{"formula": "La2NiPd4As3", "sg": "P-4m2, tetragonal", "xc": "DFT-r2SCAN", "plasma frequency ωp [eV]": 2.61, "root-mean-square Fermi velocity [×10⁵ m/s]": 3.13, "λ × ρ0 [×10⁻¹⁶ Ω m²]": 25.6, "lowest plasma frequency ωp [eV]": 1.47, "highest plasma frequency ωp in any direction [eV]": 3.02, "ρλ along the most favorable axis [×10⁻¹⁶ Ω m²]": 19.4}
{"formula": "Sc3S4", "sg": "C2/m, monoclinic", "xc": "DFT-r2SCAN", "plasma frequency ωp [eV]": 3.16, "root-mean-square Fermi velocity [×10⁵ m/s]": 4.98, "λ × ρ0 [×10⁻¹⁶ Ω m²]": 25.6, "lowest plasma frequency ωp [eV]": 2.73, "highest plasma frequency ωp in any direction [eV]": 3.63, "ρλ along the most favorable axis [×10⁻¹⁶ Ω m²]": 18.6}
{"formula": "BaIrSi2", "sg": "R-3m, rhombohedral", "xc": "DFT-r2SCAN", "plasma frequency ωp [eV]": 4.39, "root-mean-square Fermi velocity [×10⁵ m/s]": 4.99, "λ × ρ0 [×10⁻¹⁶ Ω m²]": 13.9, "lowest plasma frequency ωp [eV]": 3.12, "highest plasma frequency ωp in any direction [eV]": 4.90, "ρλ along the most favorable axis [×10⁻¹⁶ Ω m²]": 11.6}
{"formula": "Ca4Pt7Ge6", "sg": "Im-3m", "xc": "DFT-r2SCAN", "plasma frequency ωp [eV]": 2.80, "root-mean-square Fermi velocity [×10⁵ m/s]": 3.48, "λ × ρ0 [×10⁻¹⁶ Ω m²]": 25.1}
{"formula": "V2MoCr8", "sg": "C2/m, monoclinic", "xc": "DFT-r2SCAN", "plasma frequency ωp [eV]": 3.88, "root-mean-square Fermi velocity [×10⁵ m/s]": 3.97, "λ × ρ0 [×10⁻¹⁶ Ω m²]": 14.2, "lowest plasma frequency ωp [eV]": 2.86, "highest plasma frequency ωp in any direction [eV]": 5.17, "ρλ along the most favorable axis [×10⁻¹⁶ Ω m²]": 7.65}
{"formula": "NbV3W", "sg": "C2/m, monoclinic", "xc": "DFT-r2SCAN", "plasma frequency ωp [eV]": 4.87, "root-mean-square Fermi velocity [×10⁵ m/s]": 3.30, "λ × ρ0 [×10⁻¹⁶ Ω m²]": 7.69, "lowest plasma frequency ωp [eV]": 4.41, "highest plasma frequency ωp in any direction [eV]": 5.16, "ρλ along the most favorable axis [×10⁻¹⁶ Ω m²]": 7.00}
{"formula": "CeYTe6", "sg": "Amm2", "xc": "r²SCAN+rVV10", "plasma frequency ωp [eV]": 5.33, "root-mean-square Fermi velocity [×10⁵ m/s]": 9.49, "λ × ρ0 [×10⁻¹⁶ Ω m²]": 21.3, "lowest plasma frequency ωp [eV]": 0.46, "highest plasma frequency ωp in any direction [eV]": 6.56, "ρλ along the most favorable axis [×10⁻¹⁶ Ω m²]": 14.1}
{"formula": "MgAg2Au9", "sg": "P4/mmm, tetragonal", "xc": "DFT-r2SCAN", "plasma frequency ωp [eV]": 7.42, "root-mean-square Fermi velocity [×10⁵ m/s]": 11.5, "λ × ρ0 [×10⁻¹⁶ Ω m²]": 10.6, "lowest plasma frequency ωp [eV]": 7.20, "highest plasma frequency ωp in any direction [eV]": 7.52, "ρλ along the most favorable axis [×10⁻¹⁶ Ω m²]": 10.4}
{"formula": "Ti3NbIn", "sg": "Cmcm, orthorhombic", "xc": "DFT-r2SCAN", "plasma frequency ωp [eV]": 2.58, "root-mean-square Fermi velocity [×10⁵ m/s]": 2.25, "λ × ρ0 [×10⁻¹⁶ Ω m²]": 18.3, "lowest plasma frequency ωp [eV]": 1.56, "highest plasma frequency ωp in any direction [eV]": 3.01, "ρλ along the most favorable axis [×10⁻¹⁶ Ω m²]": 13.9}
{"formula": "ordered Ta0.5Nb0.5O2", "sg": "P2/c, monoclinic", "xc": "DFT-r2SCAN", "plasma frequency ωp [eV]": 1.15, "root-mean-square Fermi velocity [×10⁵ m/s]": 2.27, "λ × ρ0 [×10⁻¹⁶ Ω m²]": 88.5, "lowest plasma frequency ωp [eV]": 0.91, "highest plasma frequency ωp in any direction [eV]": 1.49, "ρλ along the most favorable axis [×10⁻¹⁶ Ω m²]": 52.5}
{"formula": "HfInH", "sg": "P-6m2, hexagonal", "xc": "DFT-r2SCAN", "plasma frequency ωp [eV]": 5.03, "root-mean-square Fermi velocity [×10⁵ m/s]": 7.60, "λ × ρ0 [×10⁻¹⁶ Ω m²]": 15.9, "lowest plasma frequency ωp [eV]": 4.45, "highest plasma frequency ωp in any direction [eV]": 5.29, "ρλ along the most favorable axis [×10⁻¹⁶ Ω m²]": 15.2}
{"formula": "Cu3TiTe2Se2", "sg": "Cmm2, orthorhombic", "xc": "DFT-r2SCAN", "plasma frequency ωp [eV]": 2.09, "root-mean-square Fermi velocity [×10⁵ m/s]": 2.38, "λ × ρ0 [×10⁻¹⁶ Ω m²]": 29.2, "lowest plasma frequency ωp [eV]": 1.28, "highest plasma frequency ωp in any direction [eV]": 3.04, "ρλ along the most favorable axis [×10⁻¹⁶ Ω m²]": 14.9}
{"formula": "Ca2Ir4Ge3Sb", "sg": "P-4m2, tetragonal", "xc": "DFT-r2SCAN", "plasma frequency ωp [eV]": 3.67, "root-mean-square Fermi velocity [×10⁵ m/s]": 4.54, "λ × ρ0 [×10⁻¹⁶ Ω m²]": 17.9, "lowest plasma frequency ωp [eV]": 2.60, "highest plasma frequency ωp in any direction [eV]": 4.10, "ρλ along the most favorable axis [×10⁻¹⁶ Ω m²]": 14.8}
{"formula": "MnIr3", "sg": "Pm-3m, cubic", "xc": "DFT-r2SCAN", "plasma frequency ωp [eV]": 5.50, "root-mean-square Fermi velocity [×10⁵ m/s]": 4.19, "λ × ρ0 [×10⁻¹⁶ Ω m²]": 7.55}
{"formula": "Cu5Ge2", "sg": "R3m, rhombohedral", "xc": "DFT-r2SCAN", "plasma frequency ωp [eV]": 7.48, "root-mean-square Fermi velocity [×10⁵ m/s]": 9.84, "λ × ρ0 [×10⁻¹⁶ Ω m²]": 8.78, "lowest plasma frequency ωp [eV]": 7.16, "highest plasma frequency ωp in any direction [eV]": 7.64, "ρλ along the most favorable axis [×10⁻¹⁶ Ω m²]": 8.43}
{"formula": "La2RhAu", "sg": "Amm2, orthorhombic", "xc": "DFT-r2SCAN", "plasma frequency ωp [eV]": 4.10, "root-mean-square Fermi velocity [×10⁵ m/s]": 5.29, "λ × ρ0 [×10⁻¹⁶ Ω m²]": 16.0, "lowest plasma frequency ωp [eV]": 3.49, "highest plasma frequency ωp in any direction [eV]": 4.38, "ρλ along the most favorable axis [×10⁻¹⁶ Ω m²]": 13.8}
{"formula": "Pt3Cu2Zn4", "sg": "C2/m, monoclinic", "xc": "DFT-r2SCAN", "plasma frequency ωp [eV]": 6.48, "root-mean-square Fermi velocity [×10⁵ m/s]": 8.82, "λ × ρ0 [×10⁻¹⁶ Ω m²]": 10.6, "lowest plasma frequency ωp [eV]": 5.64, "highest plasma frequency ωp in any direction [eV]": 7.32, "ρλ along the most favorable axis [×10⁻¹⁶ Ω m²]": 8.42}
{"formula": "Ti5Sb3Se", "sg": "P63/mcm, hexagonal", "xc": "DFT-r2SCAN", "plasma frequency ωp [eV]": 2.60, "root-mean-square Fermi velocity [×10⁵ m/s]": 2.47, "λ × ρ0 [×10⁻¹⁶ Ω m²]": 19.8, "lowest plasma frequency ωp [eV]": 2.38, "highest plasma frequency ωp in any direction [eV]": 2.99, "ρλ along the most favorable axis [×10⁻¹⁶ Ω m²]": 15.5}
{"formula": "NbW3Mo8", "sg": "Cmmm, orthorhombic", "xc": "DFT-r2SCAN", "plasma frequency ωp [eV]": 7.32, "root-mean-square Fermi velocity [×10⁵ m/s]": 8.28, "λ × ρ0 [×10⁻¹⁶ Ω m²]": 7.95, "lowest plasma frequency ωp [eV]": 7.12, "highest plasma frequency ωp in any direction [eV]": 7.55, "ρλ along the most favorable axis [×10⁻¹⁶ Ω m²]": 7.27}
{"formula": "ZrTi2NiPd3As4", "sg": "Pm, monoclinic", "xc": "DFT-r2SCAN", "plasma frequency ωp [eV]": 0.87, "root-mean-square Fermi velocity [×10⁵ m/s]": 1.84, "λ × ρ0 [×10⁻¹⁶ Ω m²]": 133, "lowest plasma frequency ωp [eV]": 0.61, "highest plasma frequency ωp in any direction [eV]": 1.00, "ρλ along the most favorable axis [×10⁻¹⁶ Ω m²]": 99.8}
{"formula": "Sc6AgZn3", "sg": "P21/m, monoclinic", "xc": "DFT-r2SCAN", "plasma frequency ωp [eV]": 1.41, "root-mean-square Fermi velocity [×10⁵ m/s]": 1.34, "λ × ρ0 [×10⁻¹⁶ Ω m²]": 36.8, "lowest plasma frequency ωp [eV]": 1.36, "highest plasma frequency ωp in any direction [eV]": 1.47, "ρλ along the most favorable axis [×10⁻¹⁶ Ω m²]": 34.1}
{"formula": "Sc8Ga2Al", "sg": "Immm, orthorhombic", "xc": "DFT-r2SCAN", "plasma frequency ωp [eV]": 1.26, "root-mean-square Fermi velocity [×10⁵ m/s]": 1.50, "λ × ρ0 [×10⁻¹⁶ Ω m²]": 51.6, "lowest plasma frequency ωp [eV]": 1.03, "highest plasma frequency ωp in any direction [eV]": 1.38, "ρλ along the most favorable axis [×10⁻¹⁶ Ω m²]": 41.8}
{"formula": "CePS", "sg": "Pnma, orthorhombic", "xc": "DFT-r2SCAN", "plasma frequency ωp [eV]": 0.57, "root-mean-square Fermi velocity [×10⁵ m/s]": 1.37, "λ × ρ0 [×10⁻¹⁶ Ω m²]": 305, "lowest plasma frequency ωp [eV]": 0.45, "highest plasma frequency ωp in any direction [eV]": 0.66, "ρλ along the most favorable axis [×10⁻¹⁶ Ω m²]": 177}
{"formula": "CoRh6Zn", "sg": "C2/m, monoclinic", "xc": "DFT-r2SCAN", "plasma frequency ωp [eV]": 2.94, "root-mean-square Fermi velocity [×10⁵ m/s]": 2.32, "λ × ρ0 [×10⁻¹⁶ Ω m²]": 14.6, "lowest plasma frequency ωp [eV]": 2.52, "highest plasma frequency ωp in any direction [eV]": 3.19, "ρλ along the most favorable axis [×10⁻¹⁶ Ω m²]": 12.5}